{"compound": "hexagonal Nb₁₅Si₄N₂₁", "space_group": "P6̄m2", "system": "gap: HSE06, wavelength: 248, period: 100, width: 30, height: 150", "method": "r2SCAN, with independent particles", "optical constant n of the film at a wavelength of 248 nm": 2.68, "thin-film extinction coefficient (k) at λ = 248 nm": 1.75}